DFT results

1. Ti8GaC4(001) in I4/m, no. 87, Ti8GaC4 termination above Ti8GaC4: r2SCAN outward displacement of the outermost C atoms relative to the slab centre -0.04 Å, outward displacement of the outermost Ga atoms relative to the slab centre -0.45 Å
2. ErB2C2(001) in P4/mbm, no. 127, a half-occupied layer of Er termination above B2C2: r2SCAN outward displacement of the outermost Er atoms relative to the slab centre -0.14 Å
3. ThSi(101) in Pnma, no. 62, Th termination above Th and Si: r2SCAN outward displacement of the outermost Th atoms relative to the slab centre -0.29 Å
4. CaIrIn2Ga2 in Pmma, (100) surface, ending in half a plane of Ga over In: r2SCAN outward displacement of the outermost Ga atoms relative to the slab centre -0.26 Å
5. SrAl2Ge2 in P-3m1, (10-10) surface, ending in half a plane of Sr over AlGe: r2SCAN outward displacement of the outermost Sr atoms relative to the slab centre -0.11 Å
6. Nd(ClO4)3(11-20) in P63/m, no. 176, O termination above 2 O, a half-occupied layer of Cl2O2, 2 O, Cl, 2 O and Cl: r2SCAN outward displacement of the outermost O atoms relative to the slab centre -0.06 Å
7. Y6Se5(131) in C2/m, no. 12, Y6Se5 termination above Y6Se5: r²SCAN+rVV10 outward displacement of the outermost Se atoms relative to the slab centre 0.29 Å
8. K2GeAs2(010) in Ibam, no. 72, K termination above As: r²SCAN+rVV10 outward displacement of the outermost K atoms relative to the slab centre -0.01 Å
9. Ti5TaC6(131) in C2/m, no. 12, Ti5TaC6 termination above Ti5TaC6: r2SCAN outward displacement of the outermost C atoms relative to the slab centre 0.02 Å, outward displacement of the outermost Ti atoms relative to the slab centre -0.10 Å, outward displacement of the outermost Ta atoms relative to the slab centre -0.10 Å
10. SrPdWO6(11-20) in P312, no. 149, O termination above O: r2SCAN outward displacement of the outermost O atoms relative to the slab centre -0.25 Å
11. fluorite-type PtSn2(110), a half-occupied layer of PtSn2 termination above PtSn2: r2SCAN outward displacement of the outermost Pt atoms relative to the slab centre -0.37 Å, outward displacement of the outermost Sn atoms relative to the slab centre -0.12 Å
12. TaO2(11-1) in P21/c, no. 14, O termination above O and Ta: r2SCAN outward displacement of the outermost O atoms relative to the slab centre -0.20 Å
13. sarabauite (CaSb10O10S6), (10-1) surface, Sb termination above S: r2SCAN outward displacement of the outermost Sb atoms relative to the slab centre -0.41 Å
14. Ca2IrO4 in Cmmm, (201) surface, ending in O over Ca2IrO2: r2SCAN outward displacement of the outermost O atoms relative to the slab centre 0.15 Å
15. CaIr2Si2(103) in I4/mmm, no. 139, Ir termination above Si: r2SCAN outward displacement of the outermost Ir atoms relative to the slab centre -0.25 Å
16. NaLa6OsI12(10-11) in R-3, no. 148, a half-occupied layer of Na termination above I: r²SCAN+rVV10 outward displacement of the outermost Na atoms relative to the slab centre -0.28 Å